DFT results

Calculations on Mg4IrRhGe2 (P-6m2) with GGA-PBEsol yield a unit cell volume (8 atoms) of 137.0 Å³.
Calculations on tetragonal AlCuGaSe4 (I-4, no. 82) with GGA-PBEsol yield a unit cell volume (Z = 2) of 315.2 Å³ and a volume per atom of 22.52 Å³.
With AM05, we obtain for hexagonal GeNbPd (P-62m, no. 189) a unit cell volume (Z = 3) of 140.5 Å³ and a volume per atom of 15.61 Å³.
With GGA-PBEsol, we obtain for orthorhombic In5Ti3 (Pmmm, no. 47) a unit cell volume of 155.4 Å³ and a number of formula units Z of 1.
With r²SCAN, we obtain for hexagonal Al4Ca3Si4Sr (P-6m2, no. 187) a unit cell volume of 275.5 Å³ and a number of atoms in the cell of 12.
Calculations on CsCl-type SbTb with r²SCAN yield a unit cell volume of 54.88 Å³ and a number of atoms in the cell of 2.
Calculations on AlBAs2 (Pmn21) with GGA-PBEsol yield a unit cell volume (8 atoms) of 142.1 Å³ and a volume per atom of 17.77 Å³.
Calculations on tetragonal I6Na2PbSn (P4/mmm, no. 123) with PET-MAD-S 1.6 (machine-learned potential) yield a unit cell volume (10 atoms) of 487.2 Å³.